Computed values

iron cobalt boride (FeCo3B2) (Fmm2) by WC (remark: doubtful: it includes the strain energy of another functional's geometry) -> formation energy referenced to the I4/mcm phases of Fe2B and Co2B 1.366 meV per atom